AuVS2 (gold vanadium sulfide) (R-3m, no. 166) was studied in PBEsol+DMFT, where its Sommerfeld coefficient equals 7.576 mJ/(mol K²).

Within PBEsol+DMFT, NbMoWReSe8 (Pmm2, no. 25) (under biaxial strain of -0.75% in the (010) plane) is found to have a Sommerfeld coefficient of 14.83 mJ/(mol K²).

Within PBEsol+DMFT, TiPd2Sn intermetallic (I4/mmm, no. 139) is found to have a Sommerfeld coefficient of 5.640 mJ/(mol K²).

CoPt2In3 (P-3m1) was studied in PBEsol+DMFT, where its Sommerfeld coefficient equals 44.982 mJ/(mol K²).

The (110) surface of Ir4CoAl5 intermetallic (P4/mmm, no. 123) (film thickness 8.4 Å) was studied in PBEsol+DMFT, where its Sommerfeld coefficient equals 15.68 mJ/(mol K²).

Within PBEsol+DMFT, a (001)-oriented film of Ru2Co3 intermetallic (t_film ≈ 13 Å, surface ∥ parent {110}_cubic, outermost Ru → Ir) is found to have a Sommerfeld coefficient of 51.00 mJ/(mol K²).

Sr8Ir4CoCu3 intermetallic (R3m, no. 160) was studied in PBEsol+DMFT, where its Sommerfeld coefficient equals 67.09 mJ/(mol K²).

Within PBEsol+DMFT, the (100) surface of CoSn4 intermetallic (P4/nbm, no. 125) (film thickness 12.4 Å) is found to have a Sommerfeld coefficient of 7.590 mJ/(mol K²).

Within PBEsol+DMFT, Sc3NiCu2 intermetallic (Cmmm, no. 65) (P = 2 GPa) is found to have a Sommerfeld coefficient of 9.438 mJ/(mol K²).

VMnFeZn intermetallic (F-43m, no. 216) was studied in PBEsol+DMFT, where its Sommerfeld coefficient equals 39.912 mJ/(mol K²).

Ta5Fe (P4/mmm) was studied in PBEsol+DMFT, where its Sommerfeld coefficient equals 14.310 mJ/(mol K²).

Hf3MoSi2 (hafnium molybdenum silicide) (P2/m, no. 10) was studied in PBEsol+DMFT, where its Sommerfeld coefficient equals 11.376 mJ/(mol K²).

Within PBEsol+DMFT, CuClI (P-1) (+1.5% uniaxial strain along [100]) is found to have a Sommerfeld coefficient of 2.613 mJ/(mol K²).

Ti3ZnAl3Si2 (titanium zinc aluminum silicide) (P-62m, no. 189) (in the Sc3ZnAl3Si2 lattice) was studied in PBEsol+DMFT, where its Sommerfeld coefficient equals 28.692 mJ/(mol K²).

Within PBEsol+DMFT, SrNi2Ge2 (I4/mmm) is found to have a Sommerfeld coefficient of 8.650 mJ/(mol K²).

NiGeS3 (P-31m, no. 162) (in the SnGeS3 lattice) was studied in PBEsol+DMFT, where its Sommerfeld coefficient equals 11.085 mJ/(mol K²).